MS1 gives In5NAs2Sb2 [R3m, #160] a conventional cell volume (hexagonal axes, Z = 3) of 852.6 Å³.
HSE06 predicts that Ti4AlSn [C2/m] has a conventional cell volume (Z = 2) of 207.2 Å³.
r2SCAN+rVV10 gives Ca3Al2Te6 [R3] a conventional cell volume (hexagonal axes) of 1230 Å³ and a number of formula units Z of 3.
r2SCAN predicts that Lu2MnMo2O12 [Pbcn] has a conventional cell volume (68 atoms) of 1299 Å³.
PBE predicts that In2B5AlN8 [P3m1] has a conventional cell volume of 139.3 Å³ and a number of formula units Z of 1.
HSE06 gives HfWV2Si4 [Pmm2, #25] a conventional cell volume (Z = 1) of 116.4 Å³ and a volume per atom of 14.54 Å³.
r2SCAN predicts that BaN3Cl [P21/m, #11] has a conventional cell volume (10 atoms) of 193.6 Å³.
r2SCAN predicts that ScNbSi2 [P2/c] has a conventional cell volume of 261.3 Å³ and a number of atoms in the cell of 16.